Calculated properties

[HSE06 hybrid DFT] 4H-silicon carbide, F_{C}-Sc_{Si} associate (remark: shallow levels aren't counted): highest stable charge = 2 e, lowest stable charge = -1 e
[r²SCAN shifted to the HSE06 gap] Ba3CaSi2 (Ibam, orthorhombic): refractive index at long wavelengths = 3.87, electronic permittivity = 15.0, refractive index at 589 nm = 4.34, birefringence at long wavelengths = 0.176, birefringence at 589 nm = 0.623, onset of direct absorption at 1 per μm = 0.39 eV